a-HfO₂, Cuᵢ, Δμ_Cu = 0 (fcc Cu), εF = ε_VBM, site-averaged; r²SCAN (remark: the same calculation in HSE06 failed its lab check; a learned potential made the glass); formation energy (charge +3): -2.55 eV; formation energy (charge +2): -2.34 eV; formation energy (charge +1): -1.05 eV; formation energy (charge 0): 2.93 eV; formation energy (charge -1): 6.16 eV
AlFe₃Mg₁₁Ag₁₁O₃F₃₉ (space group No. 1); r²SCAN; gain of the lowest order found, collinear or not, over the try's own: 0.0 meV per magnetic atom; gain of a non-collinear order with the crystal held: 0.0 meV per magnetic atom; gain of a non-collinear order over the lowest collinear one: 0.0 meV per magnetic atom; lead of the lowest order, collinear or not, over parallel spins: 160 meV per magnetic atom; magnetisation with spins free to turn: 0.07 T; net moment per magnetic atom with spins free to turn: 1.67 μB
Rb3Ti2Br9 (space group Cmc21); r2SCAN+U+rVV10; volume: 31.6 Å³/atom
Mg₂HgS₂Se (space group No. 160); SCAN0; calculated band gap: 2.45 eV
Zn₁₁NiMg (space group No. 12); r²SCAN; volume: 14.5 Å³/atom
Al₃AgAs₂Se₂ (space group No. 115), O_{As}; r2SCAN with HSE06 band edges; unpaired electrons (charge +1): 0.00; unpaired electrons (charge 0): 1; unpaired electrons (charge -1): 0.00
InZn₃Sc₂ (space group No. 69); r²SCAN; formation energy: -0.42 eV/atom
stannite-type CdCu₂GeTe₄, In_{Cd}; r2SCAN+rVV10 with HSE06 band edges; transition level above valence band (+1/0): 0.67 eV; transition level below conduction band (+1/0): 0.02 eV